DFT results

## GaAl2Sb3 (space group Cm)
MACE-MPA-0 (machine-learned potential) results
cell volume V: 716.9 Å³
number of formula units Z: 4

## Mg3AuN (space group Pm-3m)
TM results
cell volume V (Z = 1): 75.00 Å³

## BaCoSi (space group P4/nmm)
PBEsol results
cell volume V (Z = 2): 148.8 Å³

## Hf2Pt2ZnHg (space group C2/m)
r²SCAN+SOC results
cell volume V: 213.9 Å³
number of formula units Z: 2

## Nb2V3Mo (space group R-3m)
PBEsol results
cell volume V (hexagonal axes): 274.3 Å³
number of formula units Z: 3

## Li2SOH2 (space group Pmn21)
MACE-MPA-0+D3(BJ) (machine-learned potential) results
cell volume V: 131.8 Å³
number of formula units Z: 2

## La6GeAs3S2 (space group C2/m)
r²SCAN+rVV10 results
cell volume V: 679.7 Å³
number of formula units Z: 2

## AlAsSiSe (space group P3m1)
PET-OMat-S+D3(BJ) (machine-learned potential) results
cell volume V (Z = 1): 92.85 Å³

## InAlAsSb (space group R3m)
HISS results
cell volume V (hexagonal axes): 681.2 Å³
number of atoms in the cell: 24

## LiH2OCl (space group Pmma)
r²SCAN results
cell volume V: 109.9 Å³
number of atoms in the cell: 10
volume per atom: 10.99 Å³

## CsRb3TeSe (space group I212121)
B3PW91 results
cell volume V: 1212 Å³
number of formula units Z: 4

## La4Co2ZnCd2 (space group Pm)
r²SCAN results
cell volume V (Z = 1): 223.6 Å³
volume per atom: 24.85 Å³

## Li2MoTe3 (space group C2/m)
r²SCAN results
cell volume V (24 atoms): 577.9 Å³

## B2NP (space group P-4m2)
r²SCAN+rVV10 results
cell volume V: 34.72 Å³
number of formula units Z: 1

## NaCu2VS4 (space group P-42m)
HSE06 results
cell volume V: 203.2 Å³
number of atoms in the cell: 8
volume per atom: 25.40 Å³

## MnP2O6 (space group C2/c)
r²SCAN+U results
cell volume V: 436.3 Å³
number of atoms in the cell: 36